First-principles data

formula  space group  case  method  remark  result
W-Fe-Ni-Ir compound WFeNiIr  No. 119  -  r²SCAN + spin-orbit coupling  -  MAE/V 4.96 MJ/m³; E_MAE 1.6 meV per magnetic atom; magnetocrystalline anisotropy field μ₀H_A 21 T; magnetic hardness parameter κ 4.16; theoretical (BH)_max 72 kJ/m³; spin magnetization μ₀M 0.60 T
Nb2Gd4Na2K2O13  No. 15  -  r²SCAN and HSE06  -  frequency of the highest polar LO mode 849 cm-1
AgGeSeS2  No. 12  (001)-oriented surface, top layer S, then Ge  r²SCAN+rVV10  -  cleavage energy 18.5 meV Å⁻²; mean in-plane tensile surface stress 0.1 N/m
YPt2In2  P-3m1  -  DFT-r2SCAN  -  ρλ product along the least favorable axis 24.2 ×10⁻¹⁶ Ω m²
ordered MgTe0.75S0.25  No. 215  -  r²SCAN+rVV10  -  K0 43 GPa
CaCu5-type Ni5La  -  substitutional zinc on the nickel site (6-fold site), dopant: Zn, 3.33%  DFT-PBEsol  -  cell parameter a 4.929 angstrom; lattice parameter c 3.921 angstrom; mean dopant–neighbour distance over the 6 closest atoms 2.445 angstrom; relative change in mean atomic volume 0.654 %
hexagonal BN  -  complex formed by substitutional aluminum on the boron site and substitutional aluminum on the boron site  PBE0  Al_B–Al_B(0) has rearranged away from the named sites  E_bind (Al_{B}⁰ + Al_{B}⁰ -> (Al_{B}–Al_{B})⁰, energy released on pairing) 0.44 eV
strontium platinum phosphide SrPtP  No. 187  -  DFT-r2SCAN  -  electric field gradient Vzz at Sr -3.91 ×10²¹ V/m²; EFG asymmetry parameter η at the Sr site 0.00; absolute value of eQV_zz/h at the strontium nucleus 28.9 MHz; highest nuclear quadrupole resonance frequency of strontium 4.81 MHz; electric field gradient Vzz at P -3.43 ×10²¹ V/m²; EFG asymmetry parameter η at the P site 0.00
CaIrF6·2H2O  No. 14  193Ir Mössbauer spectrum  DFT-r2SCAN  -  Ir Mössbauer shift δ (w.r.t. Ir metal) -1.71 mm/s
Hf  No. 194  -  DFT-r2SCAN  -  average second-order on-site IFC of Hf atoms 99 N/m
Mg2InVO6  R3  -  DFT-HSE06  -  calculated electronic band gap 3.29 eV
wurtzite GaN  -  tungsten diffusing interstitially, charge state +3, unpaired electrons: 1  DFT-r2SCAN  this method missed its lab check  migration barrier in the (0 0 1) plane 1.35 eV
ordered Mg0.5Hg0.5SnP2  No. 82  substitutional carbon on the phosphorus site  DD-RSH-CAM  -  acceptor ionization energy (-/0) 0.03 eV; charge-state transition level (-/0) under the CBM 1.35 eV
Ba-Sn compound Ba2Sn  No. 62  (100)-oriented surface, top layer Ba, then Ba and 2 Sn, from the bulk band edges  DFT-HSE06  -  valence band maximum below the vacuum level 2.04 eV
calcium magnesium fluoride CaMg2F6  No. 12  -  DFT-r2SCAN  -  K0 72 GPa
ordered Ba0.5Sr0.5Mg2N2  No. 164  -  DD-RSH-CAM with spin-orbit coupling  -  calculated DD-RSH-CAM Eg(min. direct) − Eg(fundamental) 0.22 eV